1. tetragonal Au1 Eu1 F1 Te1 (space group P4/nmm): SevenNet-l3i5 (machine-learned potential) unit cell volume 177.9 Å³, number of atoms in the cell 8
2. trigonal Se1 Te1 W1 (space group P-3m1): r²SCAN+rVV10 unit cell volume 138.5 Å³, number of formula units Z 2
3. hexagonal Ba1 S3 Ta1 (space group P6_3/mmc): DFT (r2SCAN) unit cell volume (Z = 2) 236.7 Å³
4. tetragonal Ge9 Si1 (space group I-4m2): Tersoff (force field) unit cell volume 446.9 Å³, number of formula units Z 2
5. Heusler Ni2ZnGe: DFT (r2SCAN) unit cell volume (16 atoms) 188.8 Å³
6. hexagonal P1 Rh1 Th1 (space group P6_3/mmc): DFT (r2SCAN) unit cell volume (Z = 2) 118.2 Å³
7. Mg3Te2Se (space group Cc): r²SCAN+rVV10 unit cell volume 737.5 Å³, number of formula units Z 4, volume per atom 30.73 Å³
8. hexagonal Na1 Nb1 S1 Se1 (space group P6_3mc): r²SCAN+rVV10 unit cell volume (8 atoms) 150.6 Å³
9. hexagonal C1 N1 Nb1 Y1 (space group P-6m2): vdW-DF3-opt2 unit cell volume 101.1 Å³, number of atoms in the cell 8
10. Y2NiZn (space group Fm-3m): DFT-PBEsol unit cell volume (Z = 4) 321.7 Å³, volume per atom 20.10 Å³
11. Ca4Zn2N2AsP (space group Pm): DFT (r2SCAN) unit cell volume (Z = 1) 192.4 Å³, volume per atom 19.24 Å³
12. tetragonal Au2 Rh1 Ru1 (space group I-4m2): DFT-PBEsol unit cell volume 120.9 Å³, number of formula units Z 2